Computed values

Compound; Symmetry; Method; Result
Hg₂SbAs; Pca2₁; r2SCAN+rVV10; unit cell volume (16 atoms) 428.6 Å³
Al₄PAs₃; Cm; SevenNet-0 (machine-learned potential); "unit cell volume 364.6 Å³; number of formula units Z 2; volume per atom 22.79 Å³"
ZrPt2Ni; P4/mmm; SevenNet-l3i5 (machine-learned potential); unit cell volume (Z = 1) 62.52 Å³
Ag₂MgGeS₄; I4̄; PBEsol; "unit cell volume 348.3 Å³; number of atoms in the cell 16"
Al₂Bi₂BaO₇; R32; PBEsol; unit cell volume (hexagonal axes, 36 atoms) 632.3 Å³
ZrFeH; Pmma; SevenNet-l3i5 (machine-learned potential); "unit cell volume 67.38 Å³; number of atoms in the cell 6"
Zr₂BiLiO₆; P4/mmm; SevenNet-l3i5 (machine-learned potential); "unit cell volume 142.3 Å³; number of formula units Z 1; volume per atom 14.23 Å³"
phosphorus oxynitride; C2; r2SCAN; "unit cell volume 346.0 Å³; number of formula units Z 12"
ThOTe; P4/nmm; r2SCAN+D4; unit cell volume (Z = 2) 130.9 Å³
CaMgAgY; F-43m; optB88-vdW; unit cell volume (Z = 4) 406.9 Å³
HfInNaF₆; P312; PBEsol; "unit cell volume 164.5 Å³; number of atoms in the cell 9; volume per atom 18.27 Å³"
Pd₂HfMg; Cmmm; PBEsol; "unit cell volume (Z = 2) 137.0 Å³; volume per atom 17.12 Å³"
Nb₂TaHfC₄; Cmmm; r2SCAN; "unit cell volume 183.7 Å³; number of formula units Z 2; volume per atom 11.48 Å³"
Ga₂CoTi; Cmcm; PBEsol; unit cell volume (Z = 4) 222.7 Å³
BiIn₃Te; P2₁/m; r2SCAN+rVV10; unit cell volume (Z = 2) 318.5 Å³
Zn₁₁Na₂S₁₂; P4̄m2; r2SCAN; "unit cell volume 487.8 Å³; number of formula units Z 1"